Computed values

| Formula | Space group | Functional | Remark | Total magnetic moment [μB per formula unit] |
|---|---|---|---|---|
| AlGaSeS2 | P3c1, #158 | r2SCAN+rVV10 | - | 0.00 |
| BeThSiC2 | P3m1, #156 | vdW-DF-cx | - | 0.00 |
| AlMn9 | P21, #4 | r2SCAN | - | 3.8 |
| Y2CoCrO6 | R-3 | PBEsol+SOC | another spin order may be lower | 3.0 |
| Cd2ZnTe3 | P42/mmc | r2SCAN+rVV10 | - | 0.00 |
| ThTe2Se | Cmcm, #63 | HSEsol | - | 0.00 |
| Al3Ta2Ti3 | Immm, #71 | r2SCAN | - | 0.00 |
| Fe2SrAs2 | I4/mmm, #139 | r2SCAN+D4 | in its own antiferromagnetic order | 0.00 |
| PdNiCo2 | P4/nmm, #129 | GAM | - | 4.63 |
| Mn2SmSi2 | I4/mmm, #139 | PBEsol+U | other calculations of this phase find no net moment | 9.26 |
| beta-CrAsO4 | - | r2SCAN+rVV10 | - | 0.00 |
| CrCoGe | P63/mmc | PBEsol+SOC | other calculations of this phase find no net moment | 2.26 |
| AuNaS | C2/m, #12 | r2SCAN | - | 0.00 |
| ZnCa4O5 | I4, #79 | r2SCAN+rVV10 | - | 0.00 |
| ZnPtRhV | P4mm, #99 | r2SCAN | - | 0.00 |
| HgSbF6 | P-1 | r2SCAN+rVV10 | - | 0.00 |